| Crystal | Space group | System | Functional | Remark | Energy of formation [eV per atom] |
|---|---|---|---|---|---|
| AgCu3Au3In | P-6m2, No. 187 | SL with (m, n) = (1, 1) | PET-MAD-S 1.6 (machine-learned potential) | - | 0.03 |
| Ca2Pt2Zn | Immm, No. 71 | - | DFT-HSE06 | - | -0.94 |
| RuCo4Ag3 | Pmmm, No. 47 | - | MACE-MPA-0 (machine-learned potential) | - | 0.47 |
| Ga2AlBAs4 | R3m, No. 160 | - | DFT-HSE06 | - | -0.25 |
| W2RhB2 | P4/mbm | - | DFT-r2SCAN | - | -0.28 |
| NiTeSe5 | P1, No. 1 | - | r2SCAN+rVV10 | - | -0.12 |
| PtSbP | Pbca | - | HSE06+D3 | - | -0.67 |
| Hf4C3 | C2/m | - | DFT-r2SCAN | - | -0.86 |
| Mg2Gd3In | Cmmm, No. 65 | - | DFT-PBEsol | - | -0.26 |
| InGa6N7 | R3m, No. 160 | - | DFT-PBEsol | doubtful: two programs disagree under PBEsol | -0.46 |
| ZnSn(BO3)2 | R-3 | - | DFT-r2SCAN | - | -2.20 |
| LiPmTe2 | R-3m, No. 166 | - | DFT-HSE06 | - | -1.53 |
| Cr2Ta2O11 | R-3m | - | DFT-HSE06 | - | -2.10 |
| Ca2ZrO3 | P63/mmc | - | DFT-r2SCAN | - | -3.04 |
| BaSr3Li4Sb4 | C2/m, No. 12 | - | BLYP | - | -1.08 |
| BaGa2H6 | R3m | - | r2SCAN+rVV10 | - | -0.15 |
| V4AuAlB2 | P-6m2, No. 187 | - | DFT (LDA) | - | -0.29 |
| TiNb4MoAlSn | Pmm2, No. 25 | - | DFT-r2SCAN | - | -0.22 |
| Y6C3Se2 | C2/m, No. 12 | - | DFT-r2SCAN | - | -1.14 |
| TiW3Re2 | P-3m1, No. 164 | - | DFT-r2SCAN | - | -0.22 |
| HfPdNi2Ge2 | P4mm, No. 99 | - | vdW-DF2 | doubtful: it includes the strain energy of another functional's geometry | -0.21 |
| MgIn3Sn | P2_1/c, No. 14 | - | DFT-r2SCAN | - | -0.01 |
| RbSrAuTe | P4/mmm, No. 123 | - | r2SCAN+rVV10 | - | -1.02 |
| Au2ZnBi | P2_1/m, No. 11 | - | DFT-r2SCAN | - | -0.09 |